First-principles data

BaSi(PO4)2 (R-3m); r²SCAN; electrons per atom (filled shells, Ba 5p) 6.0; band centre from the valence band top (filled shells, Ba 5p) -11.18 eV; electrons per atom (filled shells, Si 3p) 1.0; band centre from the valence band top (filled shells, Si 3p) -7.87 eV; electrons per atom (filled shells, P 3p) 1.1; band centre from the valence band top (filled shells, P 3p) -5.70 eV
BaSrAg2As2 (P-3m1); r2SCAN+rVV10; electrons per atom (filled shells, Ba 5p) 6.0; band centre from the valence band top (filled shells, Ba 5p) -13.97 eV; electrons per atom (filled shells, Ag 4d) 9.9; band centre from the valence band top (filled shells, Ag 4d) -5.32 eV; electrons per atom (filled shells, As 4s) 1.8; band centre from the valence band top (filled shells, As 4s) -10.95 eV
tetragonal Cu9Zn2Ga (P4/mmm); r²SCAN; electrons per atom (filled shells, Cu 3d) 9.8; band centre from the Fermi level (filled shells, Cu 3d) -3.28 eV; electrons per atom (filled shells, Zn 3d) 10; band centre from the Fermi level (filled shells, Zn 3d) -7.71 eV; electrons per atom (filled shells, Ga 4s) 1.4; band centre from the Fermi level (filled shells, Ga 4s) -7.11 eV
tetragonal CaHfCu2 (P4/mmm); r²SCAN; electrons per atom (filled shells, Hf 5d) 3.4; band centre from the Fermi level (filled shells, Hf 5d) -2.40 eV; electrons per atom (filled shells, Cu 3d) 9.7; band centre from the Fermi level (filled shells, Cu 3d) -3.45 eV
tetragonal Nb5Mo4 (I4/mmm); r²SCAN; electrons per atom (filled shells, Nb 4d) 4.2; band centre from the Fermi level (filled shells, Nb 4d) -1.99 eV; electrons per atom (filled shells, Mo 4d) 5.2; band centre from the Fermi level (filled shells, Mo 4d) -2.10 eV
orthorhombic K2TlAgBr4 (Cmcm); r2SCAN+rVV10; electrons per atom (filled shells, K 3p) 6.0; band centre from the valence band top (filled shells, K 3p) -11.90 eV; electrons per atom (filled shells, Tl 6s) 2.0; band centre from the valence band top (filled shells, Tl 6s) -3.50 eV; electrons per atom (filled shells, Tl 6p) 0.8; electrons per atom (filled shells, Ag 4d) 9.9
orthorhombic LaInSnGe (Pmmm); r²SCAN; electrons per atom (filled shells, In 5p) 1.7; band centre from the Fermi level (filled shells, In 5p) -3.18 eV; electrons per atom (filled shells, Sn 5s) 1.4; band centre from the Fermi level (filled shells, Sn 5s) -7.06 eV; electrons per atom (filled shells, Sn 5p) 2.4; band centre from the Fermi level (filled shells, Sn 5p) -2.65 eV
CaMnZr2N4 (Cmcm); r²SCAN; electrons per atom (filled shells, Mn 3d) 5.3; band centre from the Fermi level (filled shells, Mn 3d) -2.90 eV; electrons per atom (filled shells, Zr 4d) 2.2; band centre from the Fermi level (filled shells, Zr 4d) -4.04 eV; electrons per atom (filled shells, N 2p) 4.3; band centre from the Fermi level (filled shells, N 2p) -3.83 eV
cubic La3Pd6Zn2 (Im-3m); r²SCAN; electrons per atom (filled shells, Zn 3d) 10; band centre from the Fermi level (filled shells, Zn 3d) -7.34 eV
triclinic CsK2O (P-1); r2SCAN+rVV10; electrons per atom (filled shells, Cs 5p) 5.9; band centre from the Fermi level (filled shells, Cs 5p) -10.11 eV; electrons per atom (filled shells, K 3p) 5.8; band centre from the Fermi level (filled shells, K 3p) -15.17 eV; electrons per atom (filled shells, O 2p) 5.4; band centre from the Fermi level (filled shells, O 2p) -1.82 eV
monoclinic Ba6RhAu2 (P21/c); r²SCAN; electrons per atom (filled shells, Ba 5p) 6.0; band centre from the Fermi level (filled shells, Ba 5p) -14.34 eV; electrons per atom (filled shells, Rh 4d) 9.1; band centre from the Fermi level (filled shells, Rh 4d) -2.02 eV; electrons per atom (filled shells, Au 5d) 9.9; band centre from the Fermi level (filled shells, Au 5d) -4.61 eV
orthorhombic YIrAl4 (Pmma); r²SCAN; electrons per atom (filled shells, Y 4d) 2.2; band centre from the Fermi level (filled shells, Y 4d) -2.92 eV; electrons per atom (filled shells, Ir 5d) 8.2; band centre from the Fermi level (filled shells, Ir 5d) -4.18 eV; electrons per atom (filled shells, Al 3p) 2.2; band centre from the Fermi level (filled shells, Al 3p) -4.13 eV